r2SCAN predicts that monoclinic BaP3 in #14 has a cell volume of 407.1 Å³ and a number of formula units Z of 4.
r2SCAN predicts that Li5In4 in P-3m1 has a cell volume V of 172.4 Å³ and a number of atoms in the cell of 9.
N12 gives MgNb2O5 in Cmcm a unit cell volume of 389.0 Å³ and a number of atoms in the cell of 32.
r2SCAN gives rhombohedral F6SnSr in #166 a volume of the unit cell (hexagonal axes, Z = 3) of 329.8 Å³.